Calculated properties

We ran r2SCAN on CoThN in P4/nmm and found that its cell volume V (Z = 2) is 95.76 Å³.

When In2PSb in P3m1 is calculated with r2SCAN, the cell volume V (4 atoms) is 121.2 Å³.

When NpGe3 in P4/mmm is calculated with r2SCAN, the cell volume V is 76.84 Å³ and the number of formula units Z is 1.

When Ti5PdZn4 in Pmmm is calculated with r2SCAN, the cell volume V is 153.8 Å³ and the number of formula units Z is 1.

We ran SevenNet-0+D3(BJ) (machine-learned potential) on Y2TaNbO8 in P2 and found that its cell volume V is 148.9 Å³, its number of formula units Z is 1 and its volume per atom is 12.40 Å³.

When PbSrTa2O6 in P4/mmm is calculated with PBE, the cell volume V is 135.1 Å³ and the number of formula units Z is 1.

When Sn2SeTe in R-3m is calculated with PET-OMAD-S (machine-learned potential), the cell volume V (hexagonal axes) is 343.0 Å³ and the number of formula units Z is 3.

When Sr5As2S2 in C2/m is calculated with r2SCAN, the cell volume V is 610.2 Å³ and the number of formula units Z is 2.

When LiV6OF23 in Cm is calculated with r²SCAN+U+rVV10, the cell volume V (62 atoms) is 702.5 Å³ and the volume per atom is 11.33 Å³.

When VZrTi2N4 in C2/m is calculated with SevenNet-l3i5 (machine-learned potential), the cell volume V is 161.0 Å³ and the number of formula units Z is 2.

We ran PBEsol on MnCoGa2 in P4/mmm and found that its cell volume V (Z = 1) is 48.40 Å³ and its volume per atom is 12.10 Å³.

When Li2CdSn in Fm-3m is calculated with LDA, the cell volume V is 274.3 Å³, the number of formula units Z is 4 and the volume per atom is 17.14 Å³.

When Na3SbO in P1 is calculated with r2SCAN, the cell volume V (15 atoms) is 333.4 Å³ and the volume per atom is 22.23 Å³.

When Sn5SSe4 in C2/m is calculated with HSE12s, the cell volume V is 531.1 Å³ and the number of formula units Z is 2.

We ran r²SCAN+U on RbKCoO3 in Cmcm and found that its cell volume V (Z = 4) is 404.6 Å³.

When NbTa2Mo in Fm-3m is calculated with rev-vdW-DF2, the cell volume V (Z = 4) is 275.3 Å³.

We ran PBE on Cs4LiSiO4 in I-4 and found that its cell volume V is 932.2 Å³ and its number of formula units Z is 2.

We ran r2SCAN on YCu2Si2 in Fmmm and found that its cell volume V (Z = 4) is 311.5 Å³ and its volume per atom is 15.58 Å³.

We ran PBEsol on W2Cr5 in C2/m and found that its cell volume V (14 atoms) is 176.5 Å³.

When neptunium monoantimonide in P4/mmm is calculated with mBEEF, the cell volume V is 48.65 Å³ and the number of atoms in the cell is 2.

We ran r²SCAN+D3(BJ)-ATM on InGaSe2 in P-6m2 and found that its cell volume V is 217.8 Å³, its number of formula units Z is 2 and its volume per atom is 27.22 Å³.

We ran r2SCAN on Mn2CrGa in Fm-3m and found that its cell volume V is 231.7 Å³, its number of formula units Z is 4 and its volume per atom is 14.48 Å³.

When 3R-YCuO2 is calculated with r2SCAN, the cell volume V (hexagonal axes, Z = 3) is 183.8 Å³.

We ran optB88-vdW on calcium metavanadate in C2/m and found that its cell volume V is 249.8 Å³, its number of atoms in the cell is 18 and its volume per atom is 13.88 Å³.

When chalcopyrite silver thioaluminate is calculated with PET-OMAD-S (machine-learned potential), the cell volume V is 331.1 Å³ and the number of atoms in the cell is 16.

When Cu5MnSe5 in I-4m2 is calculated with r²SCAN+rVV10, the cell volume V (Z = 2) is 406.8 Å³ and the volume per atom is 18.49 Å³.

We ran HSE06 on TaRh2 in P6_3/mmc and found that its cell volume V (6 atoms) is 89.73 Å³ and its volume per atom is 14.95 Å³.

When ScGeO in P4/nmm is calculated with r²SCAN+rVV10, the cell volume V is 92.94 Å³, the number of formula units Z is 2 and the volume per atom is 15.49 Å³.

We ran r2SCAN on Sc4NiAu3 in P4/mmm and found that its cell volume V is 147.5 Å³ and its number of formula units Z is 1.

We ran PBEsol on SiGe13 in I-4m2 and found that its cell volume V (28 atoms) is 632.9 Å³ and its volume per atom is 22.60 Å³.

We ran rVV10 on CAl4Br6O in R3m and found that its cell volume V (hexagonal axes, Z = 3) is 1061 Å³.

We ran PBEsol on B3AlN2P2 in P3m1 and found that its cell volume V is 80.76 Å³ and its number of atoms in the cell is 8.